DFT results

According to r²SCAN, Sr2CuF6 (space group I4/mmm) has a net moment per formula unit of 0.00 μB.
At the r2SCAN+rVV10 level, spinel Mg2GeO4 shows a net moment m per formula unit of 0.00 μ_B.
According to PBEsol, AuFeY2 (space group No. 123) (remark: doubtful; other calculations of this phase find no net moment) has a total magnetic moment per formula unit of 0.99 μB.
At the r²SCAN level, KBC7 (space group No. 38) shows a magnetic moment per formula unit of 0.00 μB.
At the r²SCAN level, NbCsN2 (space group No. 227) shows a net moment m per formula unit of 0.00 μ_B.
At the r²SCAN level, Os4MoB5 (space group No. 187) shows a net moment per formula unit of 0.00 μB.
According to r2SCAN+rVV10, WVO4 (space group No. 26) (remark: another spin order may be lower) has a M_tot of 2.01 μB per formula unit.
At the r2SCAN+rVV10 level, V3Sb4 (space group No. 12) shows a magnetic moment of 0.00 μB per formula unit.
According to HSE06, MnMoS4Cl (space group P4/nmm) has a total magnetic moment of 0.00 μB per formula unit.
According to rSCAN, VPt (space group Pm-3m) has a magnetic moment of 2.67 μB per formula unit.
At the r2SCAN+U level, Sr3LaCo2Fe2O12 (space group R3) shows a total spin moment per formula unit of 11.0 μB.
According to HSE06, CdBiO2I (space group No. 63) has a magnetic moment per formula unit of 0.00 μB.
According to HSE06, La2Ti3O7Se2 (space group Cmc21) has a magnetic moment per formula unit of 0.00 μB.
According to r²SCAN, SnCaN2 (space group No. 141) has a total magnetic moment of 0.00 μB/formula unit.
According to PBE, AlDyO3 perovskite (remark: 4f moments left out) has a total magnetic moment of 0.00 μB per formula unit.
At the r²SCAN level, LuRh2Sn (space group Fm-3m) shows a total spin moment of 0.8 μB/formula unit.